Computed values

formula & symmetry & method & remark & result \\
\hline
tetragonal BSi$_{2}$P & I$\bar{4}$2d & GGA-PBEsol & - & G$_{H}$ 96.22 GPa; E$_{Hill}$ 229.2 GPa; elastic constant C$_{11}$ 221.3 GPa; elastic constant C$_{12}$ 75.61 GPa; elastic constant C$_{13}$ 74.74 GPa \\
orthorhombic ZnKRbGe & Amm2 & SevenNet-0+D3(BJ) (machine-learned potential) & - & G$_{H}$ 6.43 GPa; E$_{Hill}$ 16.68 GPa; ν$_{H}$ 0.297; longitudinal wave velocity of the polycrystalline aggregate 2.536 km s⁻¹; polycrystalline shear wave velocity 1.362 km s⁻¹; elastic Debye temperature θ$_{D}$ 143.5 K \\
CaCdCu4O6 & Pmm2 & SevenNet-0 (machine-learned potential) & - & G$_{H}$ 25.93 GPa; E$_{Hill}$ 69.58 GPa; highest zone-center phonon frequency of the computed cell 569.8 1/cm; E$_{mix}$ (ref. CaCu$_{2}$O$_{3}$ and CdCu$_{2}$O$_{3}$, both Pmmn) 1.454 meV/atom; ν$_{H}$ 0.342; longitudinal wave velocity of the polycrystalline aggregate 4.427 km s⁻¹ \\
Y4PSe2Te & P2/m & MACE-MPA-0 (machine-learned potential) & - & G$_{H}$ 39.09 GPa; E$_{Hill}$ 98.83 GPa; ν$_{H}$ 0.264; longitudinal wave velocity of the polycrystalline aggregate 4.694 km s⁻¹; polycrystalline shear wave velocity 2.657 km s⁻¹; elastic Debye temperature θ$_{D}$ 300.1 K \\
orthorhombic ScLuSe$_{2}$BrCl & Pmm2 & rVV10 & - & G$_{H}$ 16.78 GPa; E$_{Hill}$ 42.47 GPa; ν$_{H}$ 0.265 \\
tetragonal ZnBaAsF & P4/nmm & PET-OMAD-S (machine-learned potential) & - & G$_{H}$ 28.57 GPa; E$_{Hill}$ 72.32 GPa; elastic constant C$_{11}$ 100.7 GPa; elastic constant C$_{12}$ 26.61 GPa; elastic constant C$_{13}$ 36.22 GPa; elastic constant C$_{33}$ 68.13 GPa \\
monoclinic magnesium niobate (MgNb$_{2}$O$_{6}$) & C2/m & GGA-PBEsol & - & G$_{H}$ 46.70 GPa; E$_{Hill}$ 123.0 GPa; ν$_{H}$ 0.317; longitudinal wave velocity of the polycrystalline aggregate 6.162 km s⁻¹; polycrystalline shear wave velocity 3.192 km s⁻¹ \\
Y2Cu2S & P-6m2 & PET-OMat-S (machine-learned potential) & - & G$_{H}$ 25.28 GPa; E$_{Hill}$ 68.45 GPa; elastic constant C$_{11}$ 118.6 GPa; elastic constant C$_{12}$ 71.12 GPa; elastic constant C$_{13}$ 49.54 GPa; elastic constant C$_{33}$ 125.7 GPa \\
tetragonal B$_{2}$CSe & I$\bar{4}$2d & MACE-MPA-0 (machine-learned potential) & - & G$_{H}$ 124.7 GPa; E$_{Hill}$ 310.2 GPa; elastic constant C$_{11}$ 309.5 GPa; elastic constant C$_{12}$ 132.2 GPa; elastic constant C$_{13}$ 148.2 GPa; elastic constant C$_{33}$ 343.6 GPa \\
tetragonal CuAuCa$_{4}$ & I422 & PET-MAD-S 1.6 (machine-learned potential) & - & G$_{H}$ 15.87 GPa; E$_{Hill}$ 41.17 GPa; elastic constant C$_{11}$ 60.99 GPa; elastic constant C$_{12}$ 23.32 GPa; elastic constant C$_{13}$ 20.71 GPa; elastic constant C$_{33}$ 53.78 GPa \\
orthorhombic Ga$_{4}$PNSb$_{2}$ & Amm2 & PET-OMat-S (machine-learned potential) & - & G$_{H}$ 25.45 GPa; E$_{Hill}$ 66.84 GPa; ν$_{H}$ 0.313; empirically predicted hardness H$_{V}$ 3.843 GPa; longitudinal wave velocity of the polycrystalline aggregate 4.221 km s⁻¹; polycrystalline shear wave velocity 2.202 km s⁻¹ \\
tetragonal AlAgHg$_{2}$S$_{4}$ & I$\bar{4}$2m & PET-OMAD-S (machine-learned potential) & - & G$_{H}$ 17.55 GPa; E$_{Hill}$ 48.24 GPa; elastic constant C$_{11}$ 79.46 GPa; elastic constant C$_{12}$ 58.52 GPa; elastic constant C$_{13}$ 56.39 GPa; elastic constant C$_{33}$ 75.10 GPa \\
Ti2Zr4B3C & C2 & PET-OMAD-S (machine-learned potential) & - & G$_{H}$ 64.40 GPa; E$_{Hill}$ 164.6 GPa; ν$_{H}$ 0.278; longitudinal wave velocity of the polycrystalline aggregate 6.144 km s⁻¹; polycrystalline shear wave velocity 3.408 km s⁻¹; elastic Debye temperature θ$_{D}$ 457.0 K \\
tetragonal Rh$_{4}$VHf$_{3}$ & I4/mmm & r2SCAN meta-GGA & doubtful & G$_{H}$ 29.30 GPa; E$_{Hill}$ 83.55 GPa; elastic constant C$_{11}$ 235.0 GPa; elastic constant C$_{12}$ 137.1 GPa; elastic constant C$_{13}$ 187.3 GPa; elastic constant C$_{33}$ 220.5 GPa \\
monoclinic AgLa$_{4}$Se$_{7}$ & C2/m & SevenNet-0 (machine-learned potential) & - & G$_{H}$ 14.47 GPa; E$_{Hill}$ 39.65 GPa; ν$_{H}$ 0.370; longitudinal wave velocity of the polycrystalline aggregate 3.440 km s⁻¹; polycrystalline shear wave velocity 1.565 km s⁻¹; elastic Debye temperature θ$_{D}$ 172.0 K \\
orthorhombic FeCr$_{5}$ & Cmmm & MEAM (force field) & - & G$_{H}$ 107.6 GPa; E$_{Hill}$ 272.0 GPa; ν$_{H}$ 0.264; longitudinal wave velocity of the polycrystalline aggregate 6.763 km s⁻¹; polycrystalline shear wave velocity 3.830 km s⁻¹; elastic Debye temperature θ$_{D}$ 555.2 K \\
monoclinic ordered Cd$_{0.4}$Mg$_{0.6}$Te$_{0.1}$S$_{0.3}$Se$_{0.6}$ & Pm & MACE-MPA-0 (machine-learned potential) & - & G$_{H}$ 15.90 GPa; E$_{Hill}$ 42.65 GPa; ν$_{H}$ 0.341; longitudinal wave velocity of the polycrystalline aggregate 4.135 km s⁻¹; polycrystalline shear wave velocity 2.030 km s⁻¹; elastic Debye temperature θ$_{D}$ 224.0 K \\
GaB2P3 & P3m1 & GGA-PBEsol & - & G$_{H}$ 87.94 GPa; E$_{Hill}$ 213.3 GPa; elastic constant C$_{11}$ 232.5 GPa; elastic constant C$_{12}$ 52.74 GPa; elastic constant C$_{13}$ 60.17 GPa; elastic constant C$_{33}$ 315.3 GPa \\
hexagonal Al$_{2}$Ni$_{4}$TiSc & P$\bar{6}$m2 & SevenNet-l3i5 (machine-learned potential) & - & G$_{H}$ 46.88 GPa; E$_{Hill}$ 127.5 GPa; elastic constant C$_{11}$ 221.8 GPa; elastic constant C$_{12}$ 125.5 GPa; elastic constant C$_{13}$ 109.8 GPa; elastic constant C$_{33}$ 230.3 GPa \\
orthorhombic SnCu$_{2}$STe$_{2}$ & Cmc2$_{1}$ & MACE-MPA-0 (machine-learned potential) & - & G$_{H}$ 13.13 GPa; E$_{Hill}$ 35.62 GPa; highest zone-center phonon frequency of the computed cell 257.8 1/cm; ν$_{H}$ 0.357; longitudinal wave velocity of the polycrystalline aggregate 3.248 km s⁻¹; polycrystalline shear wave velocity 1.532 km s⁻¹ \\
rhombohedral PtHgF₆ (platinum mercury fluoride) & R-3 & r2SCAN meta-GGA & - & G$_{H}$ 11.27 GPa; E$_{Hill}$ 30.78 GPa; elastic constant C$_{11}$ 51.10 GPa; elastic constant C$_{12}$ 26.11 GPa; elastic constant C$_{13}$ 34.29 GPa \\
tetragonal MgCaGe & P4/nmm & PET-OMat-S (machine-learned potential) & - & G$_{H}$ 31.89 GPa; E$_{Hill}$ 76.76 GPa; elastic constant C$_{11}$ 91.76 GPa; elastic constant C$_{12}$ 10.27 GPa; elastic constant C$_{13}$ 27.17 GPa; elastic constant C$_{33}$ 75.57 GPa \\
monoclinic ordered In$_{0.25}$Al$_{0.75}$Bi & Cm & PET-OMAD-S (machine-learned potential) & - & G$_{H}$ 19.58 GPa; E$_{Hill}$ 49.82 GPa; ν$_{H}$ 0.272; longitudinal wave velocity of the polycrystalline aggregate 3.123 km s⁻¹; polycrystalline shear wave velocity 1.747 km s⁻¹; elastic Debye temperature θ$_{D}$ 179.8 K \\
monoclinic CdGeCl$_{4}$ & C2/m & r²SCAN+rVV10 & - & G$_{H}$ 10.46 GPa; E$_{Hill}$ 27.10 GPa; ν$_{H}$ 0.295 \\